Computed values

Ag3ScGeO5 (space group P21/c) was studied in r²SCAN, where its volumetric mass density equals 6.45 g cm⁻³, its decomposition energy ΔEd (compound minus competing phases) equals 82 meV atom⁻¹ and its cohesion energy equals 4.59 eV atom⁻¹.